{"formula": "ordered In₀.₅Al₀.₅P", "sg": "Pmc2₁", "xc": "DFT-r2SCAN", "density [g/cm³]": 3.69, "energy above competing phases [meV/atom]": 12, "cohesive energy [eV/atom]": 3.75}
{"formula": "InSe", "sg": "Pnnm", "measured": "InSe (phase not stated): density = 5560 kg/m³", "xc": "r2SCAN+rVV10", "density [g/cm³]": 6.06, "energy above competing phases [meV/atom]": 16, "cohesive energy [eV/atom]": 3.30}
{"formula": "Al₁₅Ir₂₄La₈Si", "sg": "Cmm2", "xc": "DFT-r2SCAN", "density [g/cm³]": 12.20, "energy above competing phases [meV/atom]": 43, "cohesive energy [eV/atom]": 6.36, "states at Fermi level [per eV per atom]": 0.53}
{"formula": "In–Ge–Se–S glass (16 at.% In, 18 at.% Ge, 37 at.% Se and 29 at.% S)", "xc": "r2SCAN+rVV10", "remark": "a learned potential made the glass", "density [g/cm³]": 4.179, "Young's modulus [GPa]": 22.427, "mean coordination": 2.970, "mean bond length [Å]": 2.462, "formation energy [eV/atom]": -0.351}
{"formula": "Sr₂C₁₂HF", "sg": "P3m1", "xc": "DFT-r2SCAN", "density [g/cm³]": 3.09, "energy above competing phases [meV/atom]": 17, "cohesive energy [eV/atom]": 6.62, "states at Fermi level [per eV per atom]": 0.15}
{"formula": "Au₃W₂P₅", "sg": "Pmn2₁", "xc": "r2SCAN+rVV10", "density [g/cm³]": 11.60, "energy above competing phases [meV/atom]": 50, "cohesive energy [eV/atom]": 4.82, "states at Fermi level [per eV per atom]": 0.20}
{"formula": "Ti₂NiZn₃O₉", "sg": "P3c1", "xc": "DFT-r2SCAN", "density [g/cm³]": 5.56, "energy above competing phases [meV/atom]": 88, "cohesive energy [eV/atom]": 5.03}
{"formula": "GeN", "sg": "Pnnm", "xc": "DFT-r2SCAN", "density [g/cm³]": 4.90, "cohesive energy [eV/atom]": 4.37}
{"formula": "1T-HfSe2", "sg": "P-3m1", "measured": "density = 7.46 g/cm³, a = 3.748, c = 6.159 Å (octahedral coordination)", "xc": "r2SCAN+D3(BJ)", "density [g/cm³]": 7.383, "mean distance to the nearest neighbour [Å]": 2.667, "lattice constant a [Å]": 3.752, "lattice constant c [Å]": 6.206, "mean distance from Hf to its 6 nearest neighbours [Å]": 2.667}
{"formula": "Rh₂FeCuO₅", "sg": "P6̄m2", "xc": "r2SCAN+U", "density [g/cm³]": 6.61, "energy above competing phases [meV/atom]": 35}
{"formula": "AlMo₃Ge₅", "sg": "C2", "case": "non-spin-polarized", "xc": "DFT-r2SCAN", "density [g/cm³]": 8.32, "states at Fermi level [per eV per atom]": 0.363}
{"formula": "Ga₃ZnCu₃", "sg": "P4mm", "xc": "DFT-r2SCAN", "density [g/cm³]": 7.95, "cohesive energy [eV/atom]": 3.16, "states at Fermi level [per eV per atom]": 0.231}
{"formula": "InMg₂CuSe₄", "sg": "Cm", "xc": "r2SCAN+rVV10", "density [g/cm³]": 4.48, "energy above competing phases [meV/atom]": 45, "cohesive energy [eV/atom]": 3.61}
{"formula": "Sn₃Sb₄", "sg": "R3̄m", "xc": "vdW-DF3-opt2", "density [g/cm³]": 6.69, "states at Fermi level [per eV per atom]": 0.35}
{"formula": "Nb4BeSi", "sg": "P4/mcc", "xc": "DFT-r2SCAN", "density [g/cm³]": 7.26, "energy above competing phases [meV/atom]": 63, "cohesive energy [eV/atom]": 6.11, "states at Fermi level [per eV per atom]": 0.64}
{"formula": "Cu₂CeK₂S₄", "sg": "C2/m", "xc": "DFT-r2SCAN", "density [g/cm³]": 3.88, "energy above competing phases [meV/atom]": -9, "cohesive energy [eV/atom]": 4.19}
{"formula": "TiTe₅", "sg": "Cmcm", "xc": "r2SCAN+rVV10", "density [g/cm³]": 5.94, "energy above competing phases [meV/atom]": 5, "cohesive energy [eV/atom]": 3.32, "states at Fermi level [per eV per atom]": 0.11}
{"formula": "Hf₃KN₄", "sg": "R3̄m", "xc": "r2SCAN+rVV10", "density [g/cm³]": 9.96, "energy above competing phases [meV/atom]": 26, "cohesive energy [eV/atom]": 6.75, "states at Fermi level [per eV per atom]": 0.15}
{"formula": "Y2ZnRuO6", "sg": "P21/m", "xc": "DFT-r2SCAN", "density [g/cm³]": 6.33, "energy above competing phases [meV/atom]": 50, "cohesive energy [eV/atom]": 5.91}
{"formula": "florenskyite (FeTiP)", "xc": "DFT-r2SCAN", "density [g/cm³]": 5.93, "energy above competing phases [meV/atom]": 16, "cohesive energy [eV/atom]": 5.23, "states at Fermi level [per eV per atom]": 0.57}
{"formula": "ZrTaNbGeOx glass (Zr:Ta:Nb:Ge = 35:28:27:10)", "xc": "r2SCAN+rVV10", "remark": "a learned potential made the glass", "density [g/cm³]": 5.72}
{"formula": "Cs₂GeSe₃", "sg": "P2₁/c", "measured": "Cs2GeSe3 (monoclinic): density = 4.248 g/cm³ (calculated from X-ray cell)", "xc": "r2SCAN+rVV10", "density [g/cm³]": 4.19, "energy above competing phases [meV/atom]": 34, "cohesive energy [eV/atom]": 3.32}
{"formula": "GaSc₇Mg₄₈Li₈O₆₄", "sg": "I4/mmm", "xc": "DFT-r2SCAN", "density [g/cm³]": 3.66, "energy above competing phases [meV/atom]": 25, "cohesive energy [eV/atom]": 5.39}
{"formula": "Fe₂MnB₄", "sg": "Immm", "xc": "DFT-r2SCAN", "density [g/cm³]": 6.28, "energy above competing phases [meV/atom]": 29, "cohesive energy [eV/atom]": 5.59, "states at Fermi level [per eV per atom]": 0.25}